Computed values

formula; symmetry; system; functional; result
KFe2P2; I4/mmm, no. 139; j: 1.2, double counting: fixed, bands: r2scan, kelvin: 600; r2SCAN+DMFT at 600 K with J = 1.2 eV and a fixed double counting, paramagnetic, with an assumed rate for phonons; DMFT resistivity in the paramagnetic state at 600 K 224 μΩ cm
Ag5VS4F2; Amm2, no. 38; -; r2SCAN; V/N 19.1 Å^3/atom
L12 tantalum trialuminide; -; -; EAM (force field); frequency of the lowest Γ-point optical mode (negative values denote imaginary frequencies) 144.4 cm⁻¹
β-YF3-type YF3(010) with an Au(111) overlayer; -; -; r2SCAN+rVV10; interfacial distance 2.77 Å